Calculated properties

C₆H₈B₂Se₄ (#2) | rVV10 | volume: 13.8 Å³ per atom
Cs₂KGeBr₅ (#36) | r²SCAN+rVV10 | volume: 36.7 Å³ per atom
Ru₂OF₅ (#152) | r2SCAN | volume: 12.1 Å³ per atom
Li₂YAlSe₂S₂ (#5) | PBEsol | volume: 23.3 Å³ per atom